r2SCAN with spin–orbit coupling predicts that conduction-band electrons in Ca2Bi2O2S3 in C2/m, No. 12 has a Seebeck coefficient at 600 K (doping 1e+18 per cm³) of -673 μV/K, a Seebeck coefficient at 600 K (doping 1e+19 per cm³) of -475 μV/K, a Seebeck coefficient at 600 K (doping 1e+20 per cm³) of -276 μV/K and a Seebeck coefficient at 600 K (doping 1e+21 per cm³) of -78 μV/K.

HSE06 with spin–orbit coupling gives conduction-band electrons in Ba2AlH7 in C2/c, No. 15 a Seebeck coefficient at 600 K (doping 1e+18 per cm³) of -688 μV/K, a Seebeck coefficient at 600 K (doping 1e+19 per cm³) of -489 μV/K, a Seebeck coefficient at 600 K (doping 1e+20 per cm³) of -293 μV/K and a Seebeck coefficient at 600 K (doping 1e+21 per cm³) of -109 μV/K.

HSE06 with spin–orbit coupling predicts that holes in the valence band of beta-Ag2HgI4 has a Seebeck coefficient at 600 K (doping 1e+18 per cm³) of 613 μV/K, a Seebeck coefficient at 600 K (doping 1e+19 per cm³) of 416 μV/K, a Seebeck coefficient at 600 K (doping 1e+20 per cm³) of 228 μV/K and a Seebeck coefficient at 600 K (doping 1e+21 per cm³) of 81 μV/K.

HSE06 with spin–orbit coupling gives conduction-band electrons in In6MoO12 in R-3, No. 148 a Seebeck coefficient at 600 K (doping 1e+18 per cm³) of -774 μV/K, a Seebeck coefficient at 600 K (doping 1e+19 per cm³) of -576 μV/K, a Seebeck coefficient at 600 K (doping 1e+20 per cm³) of -377 μV/K and a Seebeck coefficient at 600 K (doping 1e+21 per cm³) of -177 μV/K.

HSE06 with spin–orbit coupling predicts that holes in the valence band of Cs3CdBr5 in I4/mcm, No. 140 (remark: The holes are so heavy that they may hop rather than move in bands, which the calculation assumes) has a Seebeck coefficient at 600 K (doping 1e+18 per cm³) of 764 μV/K, a Seebeck coefficient at 600 K (doping 1e+19 per cm³) of 566 μV/K, a Seebeck coefficient at 600 K (doping 1e+20 per cm³) of 367 μV/K and a Seebeck coefficient at 600 K (doping 1e+21 per cm³) of 162 μV/K.

r2SCAN with spin–orbit coupling predicts that conduction-band electrons in ordered Ga0.5Al0.5P in I-42d, No. 122 has a Seebeck coefficient at 600 K (doping 1e+18 per cm³) of -591 μV/K, a Seebeck coefficient at 600 K (doping 1e+19 per cm³) of -393 μV/K, a Seebeck coefficient at 600 K (doping 1e+20 per cm³) of -205 μV/K and a Seebeck coefficient at 600 K (doping 1e+21 per cm³) of -75 μV/K.

r2SCAN with spin–orbit coupling predicts that conduction-band electrons in CuPt-ordered In0.5Ga0.5P has a Seebeck coefficient at 600 K (doping 1e+18 per cm³) of -324 μV/K, a Seebeck coefficient at 600 K (doping 1e+19 per cm³) of -154 μV/K and a Seebeck coefficient at 600 K (doping 1e+20 per cm³) of -93 μV/K.

HSE06 with spin–orbit coupling gives holes in the valence band of TaCl4 in C2/m, No. 12 (remark: The holes are so heavy that they may hop rather than move in bands, which the calculation assumes) a Seebeck coefficient at 600 K (doping 1e+18 per cm³) of 776 μV/K, a Seebeck coefficient at 600 K (doping 1e+19 per cm³) of 577 μV/K, a Seebeck coefficient at 600 K (doping 1e+20 per cm³) of 378 μV/K and a Seebeck coefficient at 600 K (doping 1e+21 per cm³) of 169 μV/K.

HSE06 with spin–orbit coupling gives holes in the valence band of Ca2MgBi2 in Cmc2_1, No. 36 a Seebeck coefficient at 600 K (doping 1e+18 per cm³) of 92 μV/K, a Seebeck coefficient at 600 K (doping 1e+19 per cm³) of 184 μV/K and a Seebeck coefficient at 600 K (doping 1e+20 per cm³) of 87 μV/K.

r2SCAN with spin–orbit coupling gives electrons in Mg2InVN4 in Pmn21 a Seebeck coefficient at 600 K (doping 1e+18 per cm³) of -812 μV/K, a Seebeck coefficient at 600 K (doping 1e+19 per cm³) of -614 μV/K, a Seebeck coefficient at 600 K (doping 1e+20 per cm³) of -415 μV/K and a Seebeck coefficient at 600 K (doping 1e+21 per cm³) of -217 μV/K.

r2SCAN with spin–orbit coupling predicts that holes in the valence band of LiBeN in P2_1/c, No. 14 has a Seebeck coefficient at 600 K (doping 1e+18 per cm³) of 736 μV/K, a Seebeck coefficient at 600 K (doping 1e+19 per cm³) of 537 μV/K, a Seebeck coefficient at 600 K (doping 1e+20 per cm³) of 340 μV/K and a Seebeck coefficient at 600 K (doping 1e+21 per cm³) of 152 μV/K.

r2SCAN with spin–orbit coupling predicts that holes in the valence band of alpha-P3N5 in C2/c, No. 15 has a Seebeck coefficient at 600 K (doping 1e+18 per cm³) of 599 μV/K, a Seebeck coefficient at 600 K (doping 1e+19 per cm³) of 402 μV/K and a Seebeck coefficient at 600 K (doping 1e+20 per cm³) of 215 μV/K.